First-principles data

B20-type GeMn by DFT (r2SCAN) → volume of the conventional unit cell 110.6 Å³, number of atoms in the cell 8, volume per atom 13.82 Å³
Cl$_3$Cs$_4$F [#221] by DFT (LDA) → volume of the conventional unit cell 290.3 Å³, number of formula units Z 1
Na2ZrGe2O7 [C2/c] by DFT (PBEsol) → volume of the conventional unit cell (Z = 4) 620.6 Å³, volume per atom 12.93 Å³
Hf4Zr3Sn [Pmm2] by MACE-MPA-0 (machine-learned potential) → volume of the conventional unit cell (8 atoms) 181.0 Å³
Al$_2$BiNaO$_6$ [#146] by DFT (LDA) → volume of the conventional unit cell (hexagonal axes) 306.0 Å³, number of atoms in the cell 30, volume per atom 10.20 Å³
Zr2Fe2Al [Immm] by DFT (r2SCAN) → volume of the conventional unit cell 168.2 Å³, number of formula units Z 2
Cs2MgGeTe2Se2 [P-421m] by HSE06+D3 → volume of the conventional unit cell (Z = 2) 523.7 Å³
LaRhTe [F-43m] by OFR2 → volume of the conventional unit cell 297.8 Å³, number of formula units Z 4
Si$_3$Ti$_4$V [#162] by DFT (r2SCAN) → volume of the conventional unit cell 236.2 Å³, number of formula units Z 2
thiospinel CuIr$_2$S$_4$ by DFT (r2SCAN) → volume of the conventional unit cell (Z = 8) 957.0 Å³, volume per atom 17.09 Å³
BaH$_4$O$_4$Zn [#100] by r2SCAN+rVV10 → volume of the conventional unit cell 222.8 Å³, number of formula units Z 2, volume per atom 11.14 Å³
CaCd [#62] by DFT (r2SCAN) → volume of the conventional unit cell (Z = 4) 238.7 Å³
Ba$_3$BeO$_4$ [#167] by DFT (r2SCAN) → volume of the conventional unit cell (hexagonal axes) 844.3 Å³, number of formula units Z 6
AsBrSe [#186] by rev-vdW-DF2 → volume of the conventional unit cell (Z = 2) 155.2 Å³, volume per atom 25.87 Å³
SiWZr [#62] by DFT (r2SCAN) → volume of the conventional unit cell 202.2 Å³, number of atoms in the cell 12
stannite Cu$_2$HgSiTe$_4$ [#121] by DFT (r2SCAN) → volume of the conventional unit cell (16 atoms) 448.0 Å³
AsGa$_3$InPSb$_2$ [#25] by DFT (PBEsol) → volume of the conventional unit cell 209.6 Å³, number of formula units Z 1
CGe$_3$Si$_4$ [#6] by PET-OMAD-S (machine-learned potential) → volume of the conventional unit cell 144.8 Å³, number of formula units Z 1, volume per atom 18.11 Å³
Mg3Nb6O11 [P-3m1] by DFT (r2SCAN) → volume of the conventional unit cell (Z = 1) 236.6 Å³, volume per atom 11.83 Å³
Hf$_2$VZr [#44] by DFT (PBE) → volume of the conventional unit cell 164.4 Å³, number of formula units Z 2
MgMn$_5$Pd$_6$ [#65] by DFT (r2SCAN) → volume of the conventional unit cell 357.4 Å³, number of formula units Z 2
MgCdGe2P4 [I-4] by MS0 → volume of the conventional unit cell (16 atoms) 355.0 Å³
Zr3Mn8Zn [P3m1] by DFT (r2SCAN) → volume of the conventional unit cell 191.6 Å³, number of formula units Z 1, volume per atom 15.97 Å³
Sc8Ti7N14 [C2/m] by DFT (r2SCAN) → volume of the conventional unit cell 625.8 Å³, number of atoms in the cell 58, volume per atom 10.79 Å³
CoS$_2$Zn [#115] by r2SCAN+rVV10 → volume of the conventional unit cell 75.26 Å³, number of formula units Z 1
Ag$_3$Br$_6$ClI$_2$ [#12] by DFT (r2SCAN) → volume of the conventional unit cell 737.3 Å³, number of atoms in the cell 24
KRbSrZn2Se4 [Cm] by DFT (PBEsol) → volume of the conventional unit cell (Z = 2) 506.8 Å³, volume per atom 28.16 Å³
GeO$_8$SiSn$_2$ [#35] by rigid-ion Morse (force field) → volume of the conventional unit cell 248.4 Å³, number of formula units Z 2
BGaInN$_3$ [#63] by rev-vdW-DF2 → volume of the conventional unit cell (Z = 4) 278.8 Å³
δ-AlLiO$_2$ by DFT (r2SCAN) → volume of the conventional unit cell 124.0 Å³, number of formula units Z 4
La$_2$Si [#63] by DFT (r2SCAN) → volume of the conventional unit cell 371.9 Å³, number of formula units Z 4, volume per atom 30.99 Å³
cubic S$_2$Ti by DFT (PBEsol) → volume of the conventional unit cell (Z = 16) 888.9 Å³